Formula, Symmetry, Functional, Result
high-pressure orthorhombic WO2, -, HSE06, cell volume V (Z = 12) 389.2 Å³
alpha-SrSiO3, C2/c, SCAN, unit cell volume 883.8 Å³; number of formula units Z 12
Ba3Sr4, #139, r2SCAN, conventional cell volume (Z = 2) 837.9 Å³; volume per atom 59.85 Å³
Sr2AuSb, Fm-3m, MS0, cell volume (16 atoms) 490.9 Å³; volume per atom 30.68 Å³
KNaLiAg3P2, #160, PET-MAD-S 1.6+D3(BJ) (machine-learned potential), cell volume V (hexagonal axes) 519.2 Å³; number of atoms in the cell 24; volume per atom 21.63 Å³
β-CdP2, -, r2SCAN, unit cell volume (24 atoms) 561.1 Å³; volume per atom 23.38 Å³
MgGa2Te4, #82, r2SCAN+rVV10, unit cell volume (Z = 2) 446.5 Å³; volume per atom 31.89 Å³
GeSi3O8, #5, RPBE, unit cell volume (24 atoms) 380.8 Å³